Calculated properties

| Crystal | Space group | Theory | Result |
|---|---|---|---|
| GdVO4 | P4/nbm | PBEsol | conventional cell volume (12 atoms) 142.2 Å³ |
| α-Sn | Fd-3m | GFN1-xTB (tight binding) | conventional cell volume (8 atoms) 275.5 Å³; volume per atom 34.43 Å³ |
| Ta3W4 | R3 | PBE | conventional cell volume (hexagonal axes, 21 atoms) 354.6 Å³ |
| HgPbSTe | R3m | HSE06 | conventional cell volume (hexagonal axes) 424.7 Å³; number of formula units Z 3 |
| Hf2Se | C2/m | r²SCAN+rVV10 | conventional cell volume 518.9 Å³; number of formula units Z 8 |
| Ga2GeS | I-42d | SevenNet-0 (machine-learned potential) | conventional cell volume (Z = 4) 366.0 Å³; volume per atom 22.88 Å³ |
| MgPt4Al4 | I4/mmm | PBE | conventional cell volume 274.5 Å³; number of atoms in the cell 18; volume per atom 15.25 Å³ |
| Cu2RuS3 | Pca21 | r²SCAN+rVV10 | conventional cell volume 343.0 Å³; number of formula units Z 4; volume per atom 14.29 Å³ |
| Mn2FeCl6 | P-421m | r²SCAN+U | conventional cell volume 404.3 Å³; number of atoms in the cell 18 |
| LiV2O4 | Cm | r2SCAN | conventional cell volume (28 atoms) 287.3 Å³ |
| SrAsP2 | P-1 | PET-OMAD-S (machine-learned potential) | conventional cell volume 182.1 Å³; number of atoms in the cell 8 |
| Cu4ZrTe4 | P-43m | r²SCAN+rVV10 | conventional cell volume (9 atoms) 220.9 Å³ |